According to r2SCAN, the Sc-Pt-Zn compound ScPt2Zn [Fm-3m] has a cell volume of 253.6 Å³ and a number of atoms in the cell of 16.

At the LDA level, rocksalt SnP shows a cell volume V (8 atoms) of 167.0 Å³.

At the r2SCAN+rVV10 level, RhP [Pbca] shows a unit cell volume (16 atoms) of 235.7 Å³.

According to r2SCAN, calcium rhodium oxide (CaRhO) [P4_2/mmc] has a cell volume of 93.29 Å³ and a number of atoms in the cell of 6.